First-principles data

RbK3I4 (P2/c, #13) by r2SCAN+rVV10 -> formation energy -1.70 eV/atom
Ba4P2O (Cmce), electrons by r2SCAN+SOC -> Seebeck coefficient at 300 K (doping 1e+18 per cm³) -419 μV/K, Seebeck coefficient at 300 K (doping 1e+19 per cm³) -227 μV/K, Seebeck coefficient at 300 K (doping 1e+20 per cm³) -75 μV/K, Seebeck coefficient at 300 K (doping 1e+21 per cm³) -30 μV/K
C4H5BrIN3 (P-1, #2) by r2SCAN+D3(BJ) -> volume 13.8 Å³/atom
Ca2Ni4Ge3P (P4mm, #99) by r2SCAN -> resistivity times mean free path along worst axis 14.5 ×10⁻¹⁶ Ω m²